Compound	Symmetry	Method	Vibrational entropy (50 K) [J/(mol K)]	Vibrational entropy (100 K) [J/(mol K)]	Vibrational entropy (200 K) [J/(mol K)]	Vibrational entropy (298 K) [J/(mol K)]	Vibrational entropy (600 K) [J/(mol K)]	Vibrational entropy (1000 K) [J/(mol K)]
Ca1 O6 Sn1 W1	P$\bar{3}$1c, No. 163	DFT (r2SCAN)	15.3	48.6	118.8	179.1	312.3	421.2
Bi1 Sb1 Te3	P2/m, No. 10	r2SCAN+rVV10	55.0	121.0	201.5	250.0	336.5	400.0
As1 Pt1 S4	C2/m, No. 12	r2SCAN+rVV10	13.8	46.2	113.4	164.4	263.4	338.4
Al1 Ga1 Mg1 Se4	I$\bar{4}$, No. 82	r2SCAN+rVV10	29.4	81.9	168.7	230.3	346.5	434.7